1. YKO₂ (space group No. 227): r²SCAN density 4.24 g/cm³, energy above competing phases 48 meV/atom, cohesive energy 5.63 eV/atom
2. NaCuGe4Te5 (space group I-4): r²SCAN density 5.72 g/cm³, cohesive energy 3.02 eV/atom
3. NiAs-type PtSn (space group P63/mmc): LDA lowest optical phonon at the zone centre (negative if imaginary) 78.87 cm⁻¹
4. Pt₄CaSi₄ (space group No. 97): PBE density 9.33 g/cm³, energy above competing phases 144 meV/atom, cohesive energy 5.38 eV/atom, states at Fermi level 0.27 per eV per atom